First-principles data

- YCoO3 (Pnma): r²SCAN+U enthalpy of formation -2.6 eV/atom
- AuSbO (C2/c): r²SCAN+rVV10 enthalpy of formation -0.5 eV/atom
- CuAlBr4 (I-4): SOGGA enthalpy of formation -0.9 eV/atom
- V2W3Cr2 (R-3m): r2SCAN enthalpy of formation 0.0 eV/atom
- LiSmSe2 (R-3m): r2SCAN enthalpy of formation -1.8 eV/atom
- V6AlGe (Pm-3): r2SCAN enthalpy of formation -0.3 eV/atom
- CsPb2MoF8 (P-1): r²SCAN+U enthalpy of formation -2.7 eV/atom
- HfPtSi (Pnma): LDA enthalpy of formation -1.2 eV/atom
- K3Ce3GeS8 (R-3m): r²SCAN+rVV10 enthalpy of formation -1.7 eV/atom
- EuGa4 (I4/mmm): r2SCAN enthalpy of formation -0.5 eV/atom
- LaAu2As2 (Cmcm): r2SCAN enthalpy of formation -0.7 eV/atom
- Ba2Mg3In5 (P-4m2): r2SCAN enthalpy of formation -0.4 eV/atom
- CuGeAsTe (I212121): HSE06 enthalpy of formation -0.1 eV/atom
- VF3 (C2/m): rVV10 enthalpy of formation -2.9 eV/atom [experiment: VF3 (R-3c): formation enthalpy = -1297 kJ/mol, or -3.3606 eV/atom (298.15 K)]
- Tl3Ge2Br7 (I4/mmm): r²SCAN+rVV10 enthalpy of formation -0.7 eV/atom
- Sc6Pd3LiAg2 (Immm): HSE06 enthalpy of formation -0.6 eV/atom